DFT results

[DD-RSH-CAM] BaThBr6 (Pmma), Br vacancy, site 2f at 0.25 0.5 0.04 (remark: further charges may be stable): (1+/0) thermodynamic transition level above the valence band edge = 4.55 eV, (1+/0) thermodynamic transition level below the conduction band edge = 0.52 eV
[DD-RSH-CAM] Cu₂AlBSe₄ (I4̄, tetragonal), Se vacancy: (2+/0) thermodynamic transition level above the valence band edge = 1.00 eV, (2+/0) thermodynamic transition level below the conduction band edge = 2.09 eV, (0/1-) thermodynamic transition level above the valence band edge = 1.55 eV, (0/1-) thermodynamic transition level below the conduction band edge = 1.54 eV, (1-/2-) thermodynamic transition level above the valence band edge = 2.30 eV, (1-/2-) thermodynamic transition level below the conduction band edge = 0.79 eV
[DFT-HSE06] monoclinic ZrO2 (P21/c), Si on Zr's site next to interstitial F (remark: the host may rearrange around Si_Zr–F_i(0); Si_Zr–F_i can rearrange into a lower defect): (0/1-) thermodynamic transition level above the valence band edge = 1.19 eV, (0/1-) thermodynamic transition level below the conduction band edge = 4.02 eV
[r2SCAN with HSE06 band edges] Cs₅BiMo₄O₁₆ (C2/c, monoclinic), Bi vacancy (remark: further charges may be stable): (2-/3-) thermodynamic transition level above the valence band edge = 1.98 eV, (2-/3-) thermodynamic transition level below the conduction band edge = 2.89 eV
[DFT-r2SCAN] amorphous Hf2Si2O5N2, O vacancy, mean over sites (remark: the same calculation in HSE06 failed its lab check in oxides; a learned potential made the glass): (2+/1+) thermodynamic transition level above the valence band edge = 2.37 eV, (1+/0) thermodynamic transition level above the valence band edge = 1.43 eV, (0/1-) thermodynamic transition level above the valence band edge = 3.10 eV, (1-/2-) thermodynamic transition level above the valence band edge = 3.23 eV, (2+/0) thermodynamic transition level above the valence band edge = 1.90 eV, (0/2-) thermodynamic transition level above the valence band edge = 3.17 eV
[DFT-HSE06] tetragonal rutile SnO₂, Sn vacancy (remark: the host may rearrange around v_Sn(-1); v_Sn can rearrange into a lower defect): (1-/3-) thermodynamic transition level above the valence band edge = 2.26 eV, (1-/3-) thermodynamic transition level below the conduction band edge = 0.58 eV
[r2SCAN with HSE06 band edges] Sr₃B₂S₆ (C2/c, monoclinic), Nd substituting for Sr, on the 8f position with (x, y, z) = (0.16, 0.49, 0.59) (remark: further charges may be stable; 4f levels left out): (1+/0) thermodynamic transition level above the valence band edge = 2.47 eV, (1+/0) thermodynamic transition level below the conduction band edge = 0.83 eV
[r2SCAN+rVV10 with HSE06 band edges] As₂SeS₂ (P2₁/c, monoclinic), F substituting for Se: (1+/0) thermodynamic transition level above the valence band edge = 1.02 eV, (1+/0) thermodynamic transition level below the conduction band edge = 0.78 eV, (0/1-) thermodynamic transition level above the valence band edge = 1.28 eV, (0/1-) thermodynamic transition level below the conduction band edge = 0.51 eV
[DFT-HSE06] tetragonal TbPO₄, S substituting for O (remark: 4f levels left out): (2+/0) thermodynamic transition level above the valence band edge = 1.61 eV, (2+/0) thermodynamic transition level below the conduction band edge = 6.27 eV, (0/2-) thermodynamic transition level above the valence band edge = 6.26 eV, (0/2-) thermodynamic transition level below the conduction band edge = 1.62 eV
[DFT-HSE06] Zn₃WN₄ (Pmn2₁, orthorhombic), Zn self-interstitial (remark: further charges may be stable): (2+/0) thermodynamic transition level above the valence band edge = 2.78 eV, (2+/0) thermodynamic transition level below the conduction band edge = 1.06 eV
[DD-RSH-CAM] MgCd4Te5 (R3m), In on Cd's site, site 3a at 0 0 0.2 (remark: further charges may be stable): (1+/1-) thermodynamic transition level above the valence band edge = 2.20 eV, (1+/1-) thermodynamic transition level below the conduction band edge = 0.03 eV
[r2SCAN with HSE06 band edges] Ca₄GeN₄ (P2₁/c, monoclinic), Ge-on-N antisite, 4e site (0.4, 0.52, 0.61) (remark: further charges may be stable): (0/1-) thermodynamic transition level above the valence band edge = 1.83 eV, (0/1-) thermodynamic transition level below the conduction band edge = 0.62 eV
[DD-RSH-CAM] SrLuCuS₃ (Cmcm, orthorhombic), Cu-on-Lu antisite (remark: further charges may be stable): (0/1-) thermodynamic transition level above the valence band edge = 0.90 eV, (0/1-) thermodynamic transition level below the conduction band edge = 1.89 eV, (1-/2-) thermodynamic transition level above the valence band edge = 1.47 eV, (1-/2-) thermodynamic transition level below the conduction band edge = 1.32 eV
[r2SCAN with HSE06 band edges] Rb₂NaHoF₆ (I4/m, tetragonal), F vacancy, 4e site (0, 0, 0.26) (remark: 4f levels left out): (1+/0) thermodynamic transition level above the valence band edge = 7.03 eV, (1+/0) thermodynamic transition level below the conduction band edge = 1.86 eV, (0/1-) thermodynamic transition level above the valence band edge = 8.52 eV, (0/1-) thermodynamic transition level below the conduction band edge = 0.37 eV
[r2SCAN with HSE06 band edges] Ba2MgGe2O7 (P-421m), Ni on Mg's site: (2+/1+) thermodynamic transition level above the valence band edge = 0.31 eV, (2+/1+) thermodynamic transition level below the conduction band edge = 5.21 eV, (1+/0) thermodynamic transition level above the valence band edge = 2.27 eV, (1+/0) thermodynamic transition level below the conduction band edge = 3.25 eV, (0/1-) thermodynamic transition level above the valence band edge = 5.22 eV, (0/1-) thermodynamic transition level below the conduction band edge = 0.29 eV
[DFT-HSE06] ThNI (P4/nmm, tetragonal), O substituting for I: (1+/1-) thermodynamic transition level above the valence band edge = 1.17 eV, (1+/1-) thermodynamic transition level below the conduction band edge = 2.55 eV
[r2SCAN with HSE06 band edges] zinc-blende GaAs (F4̄3m, cubic), W interstitial: (2+/1+) thermodynamic transition level above the valence band edge = 0.36 eV, (2+/1+) thermodynamic transition level below the conduction band edge = 0.99 eV, (1+/0) thermodynamic transition level above the valence band edge = 0.85 eV, (1+/0) thermodynamic transition level below the conduction band edge = 0.50 eV
[DFT-r2SCAN] a-La₁₈.₁₈Si₁₈.₁₈O₆₃.₆₄ (at.%), F substituting for O, mean value for the sites sampled (remark: the same calculation in HSE06 failed its lab check; a learned potential made the glass): (1+/0) thermodynamic transition level above the valence band edge = 4.20 eV, (0/1-) thermodynamic transition level above the valence band edge = 3.72 eV, (1+/1-) thermodynamic transition level above the valence band edge = 3.96 eV
[r2SCAN with HSE06 band edges] MgAl₂SiN₄ (I4̄2m, tetragonal), C substituting for N: (2+/1+) thermodynamic transition level above the valence band edge = 0.36 eV, (2+/1+) thermodynamic transition level below the conduction band edge = 4.12 eV, (1+/0) thermodynamic transition level above the valence band edge = 0.85 eV, (1+/0) thermodynamic transition level below the conduction band edge = 3.63 eV, (0/1-) thermodynamic transition level above the valence band edge = 2.52 eV, (0/1-) thermodynamic transition level below the conduction band edge = 1.96 eV
[r2SCAN with HSE06 band edges] SrZr(PO₄)₂ (P1̄, triclinic), Zr self-interstitial: (4+/3+) thermodynamic transition level above the valence band edge = 3.08 eV, (4+/3+) thermodynamic transition level below the conduction band edge = 3.02 eV, (3+/2+) thermodynamic transition level above the valence band edge = 3.79 eV, (3+/2+) thermodynamic transition level below the conduction band edge = 2.31 eV, (2+/1+) thermodynamic transition level above the valence band edge = 4.17 eV, (2+/1+) thermodynamic transition level below the conduction band edge = 1.92 eV
[DFT-HSE06] defect chalcopyrite ZnGa2Te4 (I-4), N on Te's site (remark: further charges may be stable): (0/1-) thermodynamic transition level above the valence band edge = 0.08 eV, (0/1-) thermodynamic transition level below the conduction band edge = 1.72 eV
[r2SCAN with HSE06 band edges] baddeleyite-type TiO₂ (P2₁/c, monoclinic), Si substituting for Ti: (1+/0) thermodynamic transition level above the valence band edge = 0.76 eV, (1+/0) thermodynamic transition level below the conduction band edge = 3.08 eV
[DFT-HSE06] scheelite-type DyNbO₄, Nb self-interstitial (remark: further charges may be stable; 4f levels left out): (5+/3+) thermodynamic transition level above the valence band edge = 2.86 eV, (5+/3+) thermodynamic transition level below the conduction band edge = 2.60 eV, (3+/2+) thermodynamic transition level above the valence band edge = 3.19 eV, (3+/2+) thermodynamic transition level below the conduction band edge = 2.27 eV, (2+/1+) thermodynamic transition level above the valence band edge = 3.30 eV, (2+/1+) thermodynamic transition level below the conduction band edge = 2.16 eV
[DFT-HSE06] Nb₂O₂(Se₂O₅)(SeO₃)₂ (Pc, monoclinic), F substituting for O, site 2a: 0.59 0.1 0.33: (1+/1-) thermodynamic transition level above the valence band edge = 2.80 eV, (1+/1-) thermodynamic transition level below the conduction band edge = 0.92 eV
[DD-RSH-CAM] Na₂LuMoO₄(PO₄) (Ibca, orthorhombic), N substituting for O, on the 16f position with (x, y, z) = (0.04, 0.13, 0.77) (remark: further charges may be stable): (3+/2+) thermodynamic transition level above the valence band edge = 3.19 eV, (3+/2+) thermodynamic transition level below the conduction band edge = 5.00 eV, (2+/1+) thermodynamic transition level above the valence band edge = 3.40 eV, (2+/1+) thermodynamic transition level below the conduction band edge = 4.79 eV, (1+/0) thermodynamic transition level above the valence band edge = 3.80 eV, (1+/0) thermodynamic transition level below the conduction band edge = 4.39 eV
[DFT-HSE06] AlN (F-43m), P on N's site (remark: further charges may be stable): (4+/1+) thermodynamic transition level above the valence band edge = 0.18 eV, (4+/1+) thermodynamic transition level below the conduction band edge = 4.37 eV, (1+/0) thermodynamic transition level above the valence band edge = 1.00 eV, (1+/0) thermodynamic transition level below the conduction band edge = 3.55 eV
[DFT-HSE06] zircon ScVO₄, Sc vacancy (remark: further charges may be stable): (1-/3-) thermodynamic transition level above the valence band edge = 1.76 eV, (1-/3-) thermodynamic transition level below the conduction band edge = 2.48 eV
[r2SCAN with HSE06 band edges] ZnSn₂O₅ (Cmcm, orthorhombic), Al substituting for Sn: (0/1-) thermodynamic transition level above the valence band edge = 1.08 eV, (0/1-) thermodynamic transition level below the conduction band edge = 1.66 eV
[DD-RSH-CAM] SrO2 (Pnma), F on O's site, site 4c at 0.37 0.25 0.57 (remark: further charges may be stable): (0/1-) thermodynamic transition level above the valence band edge = 2.42 eV, (0/1-) thermodynamic transition level below the conduction band edge = 4.39 eV
[r2SCAN with HSE06 band edges] MgSiP₂ (Pna2₁, orthorhombic), P vacancy, site 4a: 0.1 0.15 0.4 (remark: further charges may be stable): (0/1-) thermodynamic transition level above the valence band edge = 1.58 eV, (0/1-) thermodynamic transition level below the conduction band edge = 0.97 eV
[DFT-HSE06] a-Al₂₅Hf₁₂.₅O₆₂.₅ (at.%), B interstitial, mean value for the sites sampled (remark: this method failed its lab check; a learned potential made the glass): (3+/2+) thermodynamic transition level above the valence band edge = 4.36 eV, (3+/2+) thermodynamic transition level below the conduction band edge = 1.37 eV, (2+/1+) thermodynamic transition level above the valence band edge = 3.37 eV, (2+/1+) thermodynamic transition level below the conduction band edge = 2.36 eV, (3+/1+) thermodynamic transition level above the valence band edge = 3.87 eV, (3+/1+) thermodynamic transition level below the conduction band edge = 1.87 eV
[DFT-HSE06] Ca4AsPO (I4mm), interstitial H: (1+/1-) thermodynamic transition level above the valence band edge = 1.18 eV, (1+/1-) thermodynamic transition level below the conduction band edge = 0.85 eV